First-principles data

B3LYP gives C40 vanadium disilicide a total magnetic moment of 0.29 μB/formula unit. DFT (r2SCAN) predicts that CaLu<sub>3</sub>ON<sub>3</sub> (P4/mmm) has a total spin moment of 0.00 μB/formula unit. r2SCAN+rVV10 predicts that Ti<sub>3</sub>Te<sub>4</sub> (P6<sub>3</sub>/m) has a net magnetic moment of 0.50 μB/formula unit. DFT (r2SCAN) gives Ti3AuN (Cmcm) a total spin moment of 0.00 μB/formula unit. DFT (r2SCAN) predicts that ScMo2C2H (Imm2) has a total spin moment of 0.00 μB per formula unit. DFT (r2SCAN) gives LaMgPd (P-62m) a magnetic moment per formula unit of 0.00 μB. DFT (r2SCAN) gives magnesium arsenide (R-3c) a magnetic moment per formula unit of 0.00 μB. optB86b-vdW gives TaIrCoNi (I-4m2) (remark: another spin order may be lower) a magnetic moment of 0.81 μB per formula unit.